{"compound": "Ca4SnS5", "space_group": "I4", "method": "r²SCAN shifted to the HSE06 gap", "long-wavelength refractive index": 2.52, "optical dielectric constant": 6.36, "real part of the complex refractive index at 589 nm": 3.03, "Δn (long-wavelength limit)": 0.317, "optical anisotropy Δn (589 nm)": 1.208, "direct absorption onset at α = 1 μm⁻¹ [eV]": 2.34}
{"compound": "CrPd6Pt2", "space_group": "P-1", "method": "DFT (r2SCAN)", "modulus of rigidity (G) [GPa]": 60.8, "E [GPa]": 165, "lateral contraction ratio ν": 0.36, "crystallographic density Dx [g/cc]": 13.4, "inverse volume compressibility [GPa]": 195, "universal anisotropy index A^U": 0.66}
{"compound": "Ba2TiMoO6", "space_group": "I4/mmm", "method": "r²SCAN+U", "EFG Vzz (Ba) [×10²¹ V/m²]": 1.96, "Ba-site field-gradient asymmetry parameter": 0.00, "absolute value of eQV_zz/h at the barium nucleus [MHz]": 11.2, "highest nuclear quadrupole resonance frequency of barium [MHz]": 5.58, "EFG Vzz (Ti) [×10²¹ V/m²]": -2.56, "Ti-site field-gradient asymmetry parameter": 0.00}
{"compound": "tetragonal Sn(110) on top of tetragonal Rb2HgO2(001)", "method": "r²SCAN+rVV10", "remark": "this method failed a lab check: work of separation", "work of separation per unit area [J/m^2]": 0.348}
{"compound": "cubic Cu3TaSe4(100)/cubic InP(100) heterojunction, coincidence cell 2", "method": "r²SCAN+rVV10 with HSE06 band edges", "ΔEv (Cu3TaSe4 relative to InP) [eV]": -1.09, "ΔEc (Cu3TaSe4 relative to InP) [eV]": -0.0778}
{"compound": "BaZnPb", "space_group": "P63/mmc", "system": "Mg_Zn center, 1 out of 8", "method": "DFT (PBEsol)", "calculated ε(lowest unoccupied) − ε(highest occupied) [eV]": 0.000}
{"compound": "RbAmPo2", "space_group": "R-3m", "method": "r²SCAN+rVV10", "polonium 6p occupation number per atom": 4.6, "occupied Po 6p band center relative to the Fermi level [eV]": -1.58}
{"compound": "Mg3Ni4Ga", "space_group": "I4/mmm", "method": "DFT (r2SCAN)", "lightness in the CIE L*a*b* color space": 77, "CIE a*": 4, "CIE 1976 b* coordinate": 10, "C*": 11}
{"compound": "beta-calcium orthosilicate", "space_group": "P21/c", "system": "Nd_Ca center, crystallographic site 4e at (0.02, 0.0, 0.3), synthesis conditions most favoring the defect", "method": "r²SCAN with HSE06 band edges", "formation energy (EF = Eg/2) [eV]": -0.62}
{"compound": "Sr8Hf3Ge5O24", "space_group": "Pm-3m", "method": "DFT (r2SCAN)", "total magnetic moment per atom [μB/atom]": 0.00}
{"compound": "CaCu", "space_group": "R-3m", "method": "rev-vdW-DF2", "volume per atom [Å³ per atom]": 26.1}
{"compound": "BeAl2SiN4", "space_group": "I-42m", "system": "Al_Be center", "method": "r²SCAN with HSE06 band edges", "(+/0) defect level above the top of the valence band [eV]": 4.62, "(+/0) defect level below the bottom of the conduction band [eV]": 0.07}
{"compound": "AgSnSbS4", "space_group": "Imma", "method": "r²SCAN with spin–orbit coupling", "remark": "The undoped crystal's own electrons and holes change the coefficient by 10 μV/K or more up to 10²⁰ per cm³ at 300 K, up to 10²⁰ at 600 K and up to 10²¹ at 900 K, and the second set's often at heavier doping and lower temperature too. Those values, of which some even have their sign reversed, hang on the gap, and on giving electrons and holes the same relaxation time. r2SCAN usually makes a gap too narrow. HSE06 gives these bands a gap of 0.43 eV", "Seebeck coefficient along a at zero doping and T = 300 K [uV/K]": -128, "Seebeck coefficient along a at zero doping and T = 600 K [uV/K]": -102, "Seebeck coefficient along a at zero doping and T = 900 K [uV/K]": -94, "b-axis Seebeck coefficient αb (undoped, T = 300 K) [uV/K]": -85, "b-axis Seebeck coefficient αb (undoped, T = 600 K) [uV/K]": -62, "b-axis Seebeck coefficient αb (undoped, T = 900 K) [uV/K]": -59}
{"compound": "FrScSe2", "space_group": "P63/mmc", "system": "(11-20) surface, 8.0 Å thick film", "method": "DFT (r2SCAN)", "calculated Eg (direct) [eV]": 2.150}
{"compound": "Sr2OsN4", "space_group": "P21/m", "method": "DFT (r2SCAN)", "osmium 5d occupation number per atom": 4.9, "normalized first moment of the occupied Os 5d projected density of states about the VBM [eV]": -4.86, "nitrogen 2p occupation number per atom": 4.2, "normalized first moment of the occupied N 2p projected density of states about the VBM [eV]": -2.01}
{"compound": "WMo2O8", "space_group": "P-3m1", "method": "DFT (r2SCAN)", "bulk modulus [GPa]": 43}
{"compound": "VS2", "space_group": "P-3m1", "method": "r²SCAN+rVV10", "exfoliation energy normalised by in-plane area [meV Å⁻²]": 23.7, "energy of exfoliation [meV atom⁻¹]": 73, "monolayer E_vac − E_VBM [eV]": 5.73, "electron affinity (EA) of a single layer [eV]": 5.63}
{"compound": "Bi3AsS6", "space_group": "Cmc21", "system": "mobile holes (h⁺)", "method": "HSE06 with spin–orbit coupling", "thermoelectric power (TEP) at 600 K with doping of 1e+18 per cubic centimetre [uV/K]": 721, "thermoelectric power (TEP) at 600 K with doping of 1e+19 per cubic centimetre [uV/K]": 523, "thermoelectric power (TEP) at 600 K with doping of 1e+20 per cubic centimetre [uV/K]": 325, "thermoelectric power (TEP) at 600 K with doping of 1e+21 per cubic centimetre [uV/K]": 127}
{"compound": "AgAl3As2Te2", "space_group": "P-4m2", "method": "r²SCAN+rVV10", "Ag phonon band center [cm-1]": 82, "Al phonon band center [cm-1]": 292, "As phonon band center [cm-1]": 170, "Te phonon band center [cm-1]": 111}
{"compound": "Cs2Co2PdSe4", "space_group": "Fmmm", "method": "r²SCAN+rVV10", "cesium 5p occupation number per atom": 6.0, "normalized first moment of the occupied Cs 5p projected density of states about the VBM [eV]": -9.10, "cobalt 3d occupation number per atom": 7.7, "normalized first moment of the occupied Co 3d projected density of states about the VBM [eV]": -1.71, "palladium 4d occupation number per atom": 9.1, "normalized first moment of the occupied Pd 4d projected density of states about the VBM [eV]": -2.98}
{"compound": "Dy3Cu3Sb4", "space_group": "I-43d", "method": "DFT (r2SCAN)", "fraction of the positive contribution to thermal expansion canceled by modes with negative Grüneisen parameters at 300 K (r2SCAN) [%]": 0.00, "orientationally averaged coefficient of linear thermal expansion αL at 300 K from fully quasiharmonic r²SCAN calculations [×10⁻⁶ K⁻¹]": 15.1}
{"compound": "YCoOs", "space_group": "Imma", "method": "DFT (r2SCAN)", "total magnetic moment per atom [μB/atom]": 0.00}
{"compound": "Ba2RhZn", "space_group": "R3m", "method": "r²SCAN+rVV10", "wavelength at the reflectance minimum [nm]": 570, "dip reflectance [%]": 43}
{"compound": "FePtAs6", "space_group": "C2/m", "method": "DFT (r2SCAN)", "shortest Fe–As bond length [Å]": 2.32, "shortest Pt–As bond length [Å]": 2.46}
{"compound": "NpCl2F2", "space_group": "P-1", "method": "hybrid DFT (HSE06)", "calculated single-layer band gap [eV]": 3.35}
{"compound": "ordered Hf0.75Zr0.25O2", "space_group": "P-43m", "method": "DFT (PBEsol)", "remark": "without LO-TO splitting", "highest Γ-point phonon frequency [cm-1]": 714}
{"compound": "NaPd3Si2", "space_group": "Imm2", "method": "r²SCAN with spin–orbit coupling", "remark": "The undoped crystal's own electrons and holes change the coefficient by 10 μV/K or more up to 10²¹ per cm³ at 300 K, up to 10²¹ at 600 K and up to 10²¹ at 900 K, and the second set's often at heavier doping and lower temperature too. Those values, of which some even have their sign reversed, hang on the overlap, and on giving electrons and holes the same relaxation time. HSE06 gives these bands no gap", "intrinsic σ/τ along c at 300 K [×10¹⁸ per Ω m s]": 200, "intrinsic σ/τ along c at 600 K [×10¹⁸ per Ω m s]": 200, "intrinsic σ/τ along c at 900 K [×10¹⁸ per Ω m s]": 200}
{"compound": "Mg2HfRh3", "space_group": "P-3m1", "method": "DFT (r2SCAN)", "total magnetic moment per atom [μB/atom]": 0.00}
{"compound": "1:2 ordered perovskite barium magnesium tantalum oxide", "system": "at the r2SCAN geometry", "method": "evGW0", "calculated band-gap energy [eV]": 5.68}
{"compound": "FrKI2", "space_group": "R-3m", "method": "DFT (PBEsol)", "volume per atom [Å³ per atom]": 50.4}
{"compound": "GaMoSbSe5", "space_group": "P-1", "method": "r²SCAN+rVV10", "calculated band-gap energy [eV]": 0.59}
{"compound": "NaInP", "space_group": "P-1", "method": "hybrid DFT (HSE06)", "calculated band-gap energy [eV]": 0.75}